Computed values

With DFT (r2SCAN), we obtain for NiPt4Au (space group P4/mmm) an energy above hull of 31 meV/atom, a cohesive energy of 5.17 eV/atom, a states at Fermi level of 0.65 per eV per atom, an unenhanced Sommerfeld coefficient of 9.24 mJ/(mol K²), a density of 19.21 g/cm³ and a formation energy with spin-orbit coupling of -0.034 eV/atom.
Calculations on Au2SbAs (space group R-3m) with DFT (r2SCAN) yield an energy above hull of 113 meV/atom, a cohesive energy of 2.99 eV/atom, a states at Fermi level of 0.44 per eV per atom, an unenhanced Sommerfeld coefficient of 4.16 mJ/(mol K²), a density of 11.54 g/cm³ and a formation energy with spin-orbit coupling of 0.065 eV/atom.
When Ag2Te0.5S0.5 (cervelleite, P21/c) is measured, the density is 8.53 g/cm³ (X-ray density). With DFT (r2SCAN), we obtain for ordered Ag2Te0.5S0.5 (space group C2/c, no. 15) an energy above hull of 57 meV/atom, a cohesive energy of 2.84 eV/atom, a states at Fermi level of 0.009 per eV per atom, an unenhanced Sommerfeld coefficient of 0.06 mJ/(mol K²), a density of 7.23 g/cm³ and a formation energy with spin-orbit coupling of -0.052 eV/atom.
With DFT (r2SCAN), we obtain for LaZrPd2Sb2 (space group P-3m1, no. 164) an energy above hull of 44 meV/atom, a cohesive energy of 4.84 eV/atom, a states at Fermi level of 0.21 per eV per atom, an unenhanced Sommerfeld coefficient of 3.00 mJ/(mol K²), a density of 8.38 g/cm³ and a formation energy with spin-orbit coupling of -1.016 eV/atom.
Calculations on Hf4ZnAlC2 (space group P-6m2, no. 187) with DFT (r2SCAN) yield an energy above hull of 68 meV/atom, a cohesive energy of 6.40 eV/atom, a states at Fermi level of 0.41 per eV per atom, an unenhanced Sommerfeld coefficient of 7.76 mJ/(mol K²), a density of 10.49 g/cm³ and a formation energy with spin-orbit coupling of -0.689 eV/atom.
With DFT (r2SCAN), we obtain for YCoC2 (space group Cmcm, no. 63) an energy above hull of 38 meV/atom, a cohesive energy of 6.37 eV/atom, a states at Fermi level of 0.11 per eV per atom, an unenhanced Sommerfeld coefficient of 1.08 mJ/(mol K²) and a density of 6.22 g/cm³.
With DFT (r2SCAN), we obtain for Y6As2P3Se (space group C2/m, no. 12) an energy above hull of 4 meV/atom, a cohesive energy of 5.53 eV/atom, a states at Fermi level of 0.16 per eV per atom, an unenhanced Sommerfeld coefficient of 4.6 mJ/(mol K²) and a density of 5.00 g/cm³.
Calculations on Ca2InGe (space group P21/m, no. 11) with DFT (r2SCAN) yield an energy above hull of 30 meV/atom, a cohesive energy of 3.26 eV/atom, a states at Fermi level of 0.38 per eV per atom, an unenhanced Sommerfeld coefficient of 3.56 mJ/(mol K²) and a density of 3.98 g/cm³.
Calculations on SrBiO3 (space group R-3) with DFT (r2SCAN) yield an energy above hull of 93 meV/atom, a cohesive energy of 4.42 eV/atom, a states at Fermi level of 0.07 per eV per atom, an unenhanced Sommerfeld coefficient of 0.85 mJ/(mol K²), a density of 6.88 g/cm³ and a formation energy with spin-orbit coupling of -1.805 eV/atom.
With DFT (r2SCAN), we obtain for La2Au3Ga5 (space group Ibam) an energy above hull of 0.0 meV/atom, a cohesive energy of 3.99 eV/atom, a states at Fermi level of 0.41 per eV per atom, an unenhanced Sommerfeld coefficient of 9.7 mJ/(mol K²), a density of 9.83 g/cm³ and a formation energy with spin-orbit coupling of -0.778 eV/atom.
With DFT (r2SCAN), we obtain for MnCu2Au5 (space group Pbam, no. 55) an energy above hull of 36 meV/atom, a cohesive energy of 3.63 eV/atom, a states at Fermi level of 0.29 per eV per atom, an unenhanced Sommerfeld coefficient of 5.44 mJ/(mol K²), a density of 15.31 g/cm³ and a formation energy with spin-orbit coupling of -0.122 eV/atom.
With DFT (r2SCAN), we obtain for HfIr2Zn (space group Fm-3m) an energy above hull of 0.0 meV/atom, a cohesive energy of 6.32 eV/atom, a states at Fermi level of 0.08 per eV per atom, an unenhanced Sommerfeld coefficient of 0.72 mJ/(mol K²), a density of 16.94 g/cm³ and a formation energy with spin-orbit coupling of -0.792 eV/atom.
Calculations on AuZn2 (space group I4/mmm, no. 139) with DFT (r2SCAN) yield an energy above hull of 22 meV/atom, a cohesive energy of 2.30 eV/atom, a states at Fermi level of 0.24 per eV per atom, an unenhanced Sommerfeld coefficient of 1.68 mJ/(mol K²), a density of 11.88 g/cm³ and a formation energy with spin-orbit coupling of -0.187 eV/atom.
With DFT (r2SCAN), we obtain for La3Sc2Ga4 (space group C2/m, no. 12) an energy above hull of 77 meV/atom, a cohesive energy of 4.04 eV/atom, a states at Fermi level of 0.69 per eV per atom, an unenhanced Sommerfeld coefficient of 14.58 mJ/(mol K²) and a density of 5.56 g/cm³.
Calculations on Sr2RuTaO6 (space group C2/m, no. 12) with DFT (r2SCAN) yield an energy above hull of 15 meV/atom, a cohesive energy of 6.24 eV/atom, a states at Fermi level of 0.27 per eV per atom, an unenhanced Sommerfeld coefficient of 6.4 mJ/(mol K²), a density of 7.30 g/cm³ and a formation energy with spin-orbit coupling of -2.752 eV/atom.
With DFT (r2SCAN), we obtain for La3In2Ga4 (space group C2/m, no. 12) an energy above hull of 35 meV/atom, a cohesive energy of 3.84 eV/atom, a states at Fermi level of 0.43 per eV per atom, an unenhanced Sommerfeld coefficient of 9.18 mJ/(mol K²) and a density of 6.59 g/cm³.